* Ni12 Si3 Ti1 (space group P4/mmm, no. 123): r2SCAN width of hyperbolic range 0.00 eV, mean interband ε2 from 800 to 2500 nm 53
* Y3Pd4Zn4 (space group Immm): r2SCAN width of hyperbolic range 0.00 eV, mean interband ε2 from 800 to 2500 nm 57
* Sc1 Zn1 Zr1 (space group Cmcm, no. 63): r2SCAN width of hyperbolic range 0.00 eV, mean interband ε2 from 800 to 2500 nm 52
* Au1 Ba1 In4 (space group Cmcm, no. 63): r2SCAN width of hyperbolic range 0.00 eV, mean interband ε2 from 800 to 2500 nm 56
* SrPd4SbP2 (space group P4/mmm): r2SCAN width of hyperbolic range 0.00 eV, mean interband ε2 from 800 to 2500 nm 23
* Al1 La1 Zn11 (space group C2/m, no. 12): r2SCAN width of hyperbolic range 0.00 eV, mean interband ε2 from 800 to 2500 nm 44
* Cu2 K1 Sb2 Y1 (space group P-3m1, no. 164): r2SCAN+rVV10 width of hyperbolic range 0.40 eV, mean interband ε2 from 800 to 2500 nm 1.9
* Ga2 Sn1 Zn3 (space group C2/m, no. 12): r2SCAN width of hyperbolic range 0.00 eV, mean interband ε2 from 800 to 2500 nm 85
* Ga2 Ir1 Pd1 Sr1 (space group I-4m2, no. 119): r2SCAN width of hyperbolic range 0.00 eV, mean interband ε2 from 800 to 2500 nm 29
* Ag1 Al6 Zn2 (space group C2/c, no. 15): r2SCAN width of hyperbolic range 0.00 eV, mean interband ε2 from 800 to 2500 nm 120
* La2 Zn3 (space group Fdd2, no. 43): r2SCAN width of hyperbolic range 0.00 eV, mean interband ε2 from 800 to 2500 nm 55
* Cr1 Mo1 Rh6 (space group P4/mmm, no. 123): r2SCAN width of hyperbolic range 0.00 eV, mean interband ε2 from 800 to 2500 nm 68
* Ga5 Sn1 (space group Cmmm, no. 65): r2SCAN width of hyperbolic range 0.00 eV, mean interband ε2 from 800 to 2500 nm 55
* Hf3Zr3In2 (space group Pmmm): r2SCAN width of hyperbolic range 0.00 eV, mean interband ε2 from 800 to 2500 nm 49
* Cr1 Mo5 V4 (space group P4/mmm, no. 123): r2SCAN width of hyperbolic range 0.00 eV, mean interband ε2 from 800 to 2500 nm 38
* Mo14 Ta1 V1 (space group Cmmm, no. 65): r2SCAN width of hyperbolic range 0.00 eV, mean interband ε2 from 800 to 2500 nm 28
* Ca1 Ge1 Ni2 (space group Pmmn, no. 59): r2SCAN width of hyperbolic range 0.24 eV, mean interband ε2 from 800 to 2500 nm 21
* La4 Ni1 Rh1 (space group P21/m, no. 11): r2SCAN width of hyperbolic range 0.00 eV, mean interband ε2 from 800 to 2500 nm 45
* Y2AsSe (space group I41/amd): r2SCAN width of hyperbolic range 0.00 eV, mean interband ε2 from 800 to 2500 nm 4.2
* O5 P1 Te1 (space group Pnma, no. 62): r2SCAN width of hyperbolic range 1.88 eV, mean interband ε2 from 800 to 2500 nm 1.4
* Fe1 Pd2 Pt1 (space group P4/mmm, no. 123): r2SCAN width of hyperbolic range 0.00 eV, mean interband ε2 from 800 to 2500 nm 43
* BaSn2Bi3 (space group Pmmn): r2SCAN+rVV10 width of hyperbolic range 0.00 eV, mean interband ε2 from 800 to 2500 nm 34
* Sc4Mg3Al (space group R-3m): r2SCAN width of hyperbolic range 0.00 eV, mean interband ε2 from 800 to 2500 nm 23
* La2Ga3Si2 (space group C2/m): r2SCAN width of hyperbolic range 0.00 eV, mean interband ε2 from 800 to 2500 nm 46